SnTiSi2O8 (Pmmm)
functional: MACE-MPA-0 (machine-learned potential)
conventional cell volume: 118.4 Å³
number of atoms in the cell: 12
volume per atom: 9.870 Å³

F20 Nb6 Sr3 (P-3c1, #165)
functional: r2SCAN meta-GGA
conventional cell volume: 925.7 Å³
number of formula units Z: 2
volume per atom: 15.96 Å³

Mo1 Nb2 Si2 (P4/mbm, #127)
functional: r2SCAN meta-GGA
conventional cell volume (Z = 2): 153.2 Å³
volume per atom: 15.32 Å³

In4 P3 Sb1 (Amm2, #38)
functional: PET-MAD-S 1.6+D3(BJ) (machine-learned potential)
conventional cell volume: 439.2 Å³
number of formula units Z: 2
volume per atom: 27.45 Å³

N3 V1 Zr2 (P-6m2, #187)
functional: DFT (PBE)
conventional cell volume (6 atoms): 67.10 Å³
volume per atom: 11.18 Å³

CsKScBiTe4 (P2/m)
functional: DFT-LDA
conventional cell volume (Z = 1): 276.0 Å³

Hf1 N3 Nb1 Ti1 (P3m1, #156)
functional: r2SCAN meta-GGA
conventional cell volume (Z = 1): 63.85 Å³

Cd2 Hg1 Mg1 O4 (Cmmm, #65)
functional: HSE06 hybrid DFT
conventional cell volume: 199.3 Å³
number of formula units Z: 2
volume per atom: 12.45 Å³

C6H12N2PdS4 (P-1)
functional: r2SCAN+D3(BJ)
conventional cell volume (25 atoms): 273.0 Å³
volume per atom: 10.92 Å³

Al2 Ge1 Te1 (I-42d, #122)
functional: HSEsol
conventional cell volume (Z = 4): 419.8 Å³

rock-salt europous oxide
functional: r2SCAN meta-GGA
conventional cell volume: 128.0 Å³
number of formula units Z: 4

TaMoCo5Pt (C2)
functional: PET-OMat-S (machine-learned potential)
conventional cell volume: 598.3 Å³
number of formula units Z: 6

As1 Ga3 Sb2 (P3m1, #156)
functional: DFT (PBEsol)
conventional cell volume (6 atoms): 159.5 Å³

Cd1 Hg2 S2 Se1 (Cmc21, #36)
functional: r2SCAN meta-GGA
conventional cell volume (24 atoms): 646.6 Å³

As1 Ga3 N1 P1 (P3m1, #156)
functional: PET-OMat-S (machine-learned potential)
conventional cell volume (6 atoms): 111.7 Å³

Ba2 Bi1 H1 (P4/nmm, #129)
functional: HSE06 hybrid DFT
conventional cell volume (8 atoms): 265.3 Å³